GGA-PBEsol run on Y₂Sn (space group P4/nmm, no. 129) (remark: doubtful: the average over energy may be far from the value at the Fermi level itself, and can even change the other way) finished: DOS within ~0.2 eV of EF = 0.822 states/eV per atom
r²SCAN run on KLiBaH4 (space group Cmcm) finished: conduction-band density-of-states effective mass = 1.6 m0, 300 K effective density of conduction-band states NC = 5e+19 cm⁻³, ΔE to next CB = 0.00 eV, valence-band hole effective mass = 1.2 m0, density of states effective mass of holes = 2.2 m0, effective density of states in the valence band at 300 K = 8.1e+19 cm⁻³
r²SCAN run on NiIr₅Ga₄ (space group P4/mmm, no. 123) finished: Ir–Ga nearest-neighbor distance = 2.57 Å, Ni–Ir nearest-neighbor distance = 2.58 Å
phonons at Γ and the response to a field (r2SCAN+U) run on CuCdVO₄ (space group Cmcm, no. 63) finished: low-frequency dielectric constant used as input to AMSET = 12.0, effective polar optical phonon energy = 36 meV
r²SCAN run on Pd₆Sn₂Se (space group P6̄2m, no. 189) (remark: metallic, and in good metals electrons carry most of the heat) finished: K/G = 4.11, longitudinal sound velocity vL = 4.19 km/s, sound velocity vT (shear mode) = 1.80 km/s, average elastic wave velocity vm = 2.03 km/s, θD = 236 K, amorphous limit of the lattice thermal conductivity = 0.66 W/(m·K)
r²SCAN run on Li₃₁MnO₈SCl₁₅ (space group Cm, no. 8) finished: largest atomic magnetic moment = 3.82 μ_B, magnetization = 0.00 T, FM stabilisation energy against the most favourable competing order = -1 meV per magnetic atom
r2SCAN+rVV10 run on Y₈InSb₃Te₄ (space group R3̄m, no. 166) finished: number of 5s electrons per antimony atom in filled states = 1.5, antimony 5s band centre (filled states only, Fermi level at zero) = -9.86 eV, number of 5p electrons per antimony atom in filled states = 3.9, antimony 5p band centre (filled states only, Fermi level at zero) = -2.92 eV, number of 5s electrons per tellurium atom in filled states = 1.6, tellurium 5s band centre (filled states only, Fermi level at zero) = -12.56 eV
r²SCAN run on HfZr₂Cu₄Si₄ (space group Immm, no. 71) finished: ⟨q_Bader⟩(Hf) = 1.54 e, ⟨q_Bader⟩(Zr) = 1.55 e, ⟨q_Bader⟩(Cu) = -0.40 e, ⟨q_Bader⟩(Si) = -0.76 e
r²SCAN run on CaAs₂O₆ (space group P3̄1m, no. 162), calculated at 600 K finished: median speed of the phonons responsible for heat conduction along the easiest heat-flow direction = 3.1 km/s, median relaxation time τ of the heat carriers in the direction of maximum thermal conductivity = 4.0 ps
SG4 run on Sc₂Zn₃Si (space group Fmmm, no. 69), neutral Va_Sc center (next to 2 Sc, 4 Si and 8 Zn), 36-atom host supercell, chemical potentials taken from the elemental phases (remark: doubtful: it includes the strain energy of another functional's geometry) finished: E_f = 3.0 eV
GGA-PBEsol run on Zr₂S₃ (space group C2/m, no. 12) finished: DOS within ~0.2 eV of EF = 0.445 states/eV per atom
r²SCAN run on Pd5Pt6Ga (space group Immm) finished: plasma energy = 4.52 eV, √⟨v_F²⟩ = 3.03 ×10⁵ m/s, bulk resistivity × electron mean free path = 8.84 ×10⁻¹⁶ Ω m², lowest plasma frequency ωp = 4.18 eV, highest plasma frequency ωp in any direction = 4.86 eV, electrical resistivity times electron mean free path (ρ·λ) for transport along the best axis = 7.84 ×10⁻¹⁶ Ω m²
r2SCAN+rVV10 run on amorphous Hf₀.₆La₀.₄O₁.₈ (remark: a learned potential made the glass) finished: mass density = 7.990 g/cm^3, modulus of elasticity = 113 GPa, mean coordination of the cations = 6.55, bond length averaged over all bonds = 2.269 Å, formation energy = -3.76 eV atom⁻¹
HSE run on CdBr₂ (space group Pa3̄, no. 205) finished: bulk modulus K at the HSE06 level = 44 GPa, shear modulus calculated with the HSE06 hybrid functional = 12 GPa, modulus of elasticity (HSE06) = 33 GPa
HSE run on CuPdO₂ (space group Pmmm, no. 47) finished: volume = 12 A^3/atom
r²SCAN run on Y₂AuAs (space group Cmcm, no. 63) finished: volume = 25 A^3/atom
r²SCAN run on Mn₅Ir₂Ga (space group P4̄m2, no. 115) finished: largest atomic magnetic moment = 3.83 μ_B, magnetization = 0.44 T, magnitude of the spin polarization at the Fermi level = 38 %, FM stabilisation energy against the most favourable competing order = -223 meV per magnetic atom
r²SCAN run on YPd₄ZnAl₂ (space group R3̄m, no. 166) finished: ⟨q_Bader⟩(Y) = 1.81 e, ⟨q_Bader⟩(Pd) = -1.40 e, ⟨q_Bader⟩(Zn) = 0.47 e, ⟨q_Bader⟩(Al) = 1.67 e
GGA-PBEsol run on Cr₂PdCu (space group P4/mmm, no. 123) finished: ρ = 9.054 g/cm^3, average nearest-neighbour interatomic distance = 2.527 Å, unit-cell edge length a = 3.574 Å, c = 3.934 Å, average nearest-neighbor distance at the 12-coordinate Pd site = 2.614 Å
HSE run on Hf₄C₃O (space group R3̄m, no. 166) finished: DOS within ~0.2 eV of EF = 0.230 states/eV per atom
r2SCAN+rVV10 shifted to the HSE06 gap run on C₁₂H₁₁NO₂ (space group P1̄, no. 2) finished: E_onset (direct absorption, α = 1/μm) = 3.41 eV, calculated absorption onset relative to the band gap = 0.12 eV, E_onset (direct absorption, α = 10/μm) = 3.43 eV, direct absorption coefficient at 589 nm = 0.00 per μm, limiting efficiency of a 0.5-micrometre-thick solar cell based on the direct absorption spectrum = 1.6 %
HSE run on Ti₄Zn₃Hg (space group I4/mmm, no. 139) finished: lowest optical phonon frequency at Γ (imaginary shown as negative) = 95.18 cm⁻¹
r²SCAN run on LaNiRhGaAs (space group P4/nmm) finished: magnitude of e²qQ/h at the Ni site = 6.27 MHz, maximum nickel nuclear quadrupole resonance (NQR) frequency = 3.13 MHz, electric field gradient Vzz at Rh = -3.12 ×10²¹ V/m², Rh quadrupolar asymmetry parameter ηQ = 0.00, electric field gradient Vzz at Ga = -1.18 ×10²¹ V/m², Ga quadrupolar asymmetry parameter ηQ = 0.00
r²SCAN run on Si₃B₄ (space group P1̄, no. 2) finished: formation energy = 0.0 eV atom⁻¹
SG4 run on MgSnZn2O4 (space group Cm), (010) surface, 6.7 Å film finished: calculated band gap Eg = 2.2 eV
r²SCAN run on Rb₂Pt(CN)₄ (space group Imma, no. 74) finished: vibrational frequency with the highest IR intensity = 2173 cm⁻¹, intensity of the strongest infrared line = 421 km/mol, summed IR intensity ΣI_IR = 1264 km/mol, maximum polar LO phonon wavenumber = 2182 cm⁻¹
r2SCAN+rVV10 run on SiAs₄Se₈(102) (space group P4̄, no. 81) finished: γ_surf = 0.3 J/m^2
rev-vdW-DF2 run on Hf₃S₅Se (space group Cm, no. 8) finished: formation energy = -1.7 eV atom⁻¹
r²SCAN run on CaMg₃O₄ (space group Pmmm, no. 47) finished: effective longitudinal optical phonon frequency = 73 meV
r²SCAN run on crystalline W₃AlC₄ on an a-HfSiO₄ substrate, with 4.5 interfacial O atoms per nm² (remark: a learned potential made the glass; this method failed its lab check) finished: effective work function = 4.622 eV
r²SCAN run on FeRh₅Al₄ (space group P4/mmm, no. 123) finished: bare Drude plasma energy = 4.01 eV, smallest principal Drude plasma energy ħω_p = 3.45 eV, ħω of the lowest plasmon = 19.66 eV, fraction of incident sunlight absorbed by an opaque specimen = 47 %, visible light transmission (VLT) through a 10 nm film = 25 %, hyperbolic window width = 0.00 eV
HSE run on MgCdHgTe₃ (space group Cm, no. 8) finished: calculated lowest direct bandgap = 1.489 eV